DFT results

At the HSE06 level, MgSiO3 (magnesium metasilicate) (Pbcn, #60) shows a HSE06 lattice thermal conductivity along the most conductive direction at 300 K of 7.52 W/m·K.